Simulation summary

formula, symmetry, functional, remark, result
Fe₄Ni, Fmmm, r²SCAN, -, cell volume V (Z = 4) 230.1 Å³
AuCu₃F₈, C2/m, r2SCAN+rVV10, not the ground state, volume of the unit cell 293.9 Å³; number of formula units Z 2
O₅SeTi, P2₁2₁2₁, r2SCAN+rVV10, -, unit cell volume (Z = 4) 388.1 Å³
Ca₂O₇Pt₂, Fd-3m, r²SCAN, -, volume of the conventional unit cell (Z = 8) 1067 Å³
AuPd, I41/amd, PBEsol, -, volume of the conventional unit cell 125.8 Å³; number of formula units Z 4
CoIr, Fddd, HSE06, -, unit cell volume (Z = 8) 212.7 Å³
NbO₈SiZr₂, P-4m2, PBEsol, -, conventional cell volume (12 atoms) 125.6 Å³
AgBaGa₃, I4mm, r2SCAN+D3(BJ)-ATM, -, volume of the conventional unit cell (Z = 2) 226.5 Å³